We ran DFT (r2SCAN) on wurtzite beryllium monosulfide (space group P6_3mc) and found that its average QTAIM atomic volume of Be is 2.0 Å3 and its average QTAIM atomic volume of S is 26.9 Å3.
When CaLaFe2Ge4 (space group P1) is calculated with DFT (r2SCAN), the principal EFG component V_zz at the Ca site is 0.37 ×10²¹ V/m², the η_Q(Ca) is 0.64, the Ca quadrupolar coupling magnitude is 0.364 MHz, the highest nuclear quadrupole resonance frequency of calcium is 0.075 MHz, the principal EFG component V_zz at the La site is -2.38 ×10²¹ V/m² and the η_Q(La) is 0.42.
We ran hybrid DFT (HSE06) on MgScSn2 (space group P4/mmm) (remark: without LO-TO splitting) and found that its maximum zone-center phonon frequency (no LO-TO splitting) is 221 cm^-1.
We ran r2SCAN shifted to the HSE06 gap on BaPbF6 (space group R-3) and found that its ordinary refractive index at 589 nm is 1.60 and its refractive index for 589 nm light polarised parallel to the c-axis is 1.65.
When TlCa2AcTe4 (space group P2/m) is calculated with r2SCAN+rVV10, the NN Ca–Te separation is 3.17 Å, the NN Ac–Te separation is 3.31 Å and the NN Tl–Te separation is 3.35 Å.
We ran DFT (r2SCAN) on Zr6NiTe2 (space group P-62m) and found that its density is 7.47 g/cc, its signed distance to the hull of all other phases (positive above) is -52 meV atom⁻¹, its crystal binding energy relative to isolated atoms is 5.47 eV per atom and its DOS(E_F) is 0.50 per eV per atom.
When TiV3 (space group Fm-3m) is calculated with DFT (r2SCAN), the density of states N(E) averaged over approximately E_F ± 0.2 eV is 1.813 states/eV per atom, the mean magnitude of the group velocity on the Fermi surface is 3.364 10⁵ m/s, the direction-averaged ω_p is 6.805 eV and the ⟨ρλ⟩ (orientational average) is 4.129 10⁻¹⁶ Ω m².
We ran DFT (r2SCAN) on Ti2Ru3Ge (space group Cmmm) and found that its interband ε_2 at 0.5 eV is 6.2, its interband ε_2 at 0.75 eV is 10, its interband ε_2 at 1 eV is 18, its interband ε_2 at 1.25 eV is 20, its interband ε_2 at 1.5 eV is 24 and its interband ε_2 at 2 eV is 28.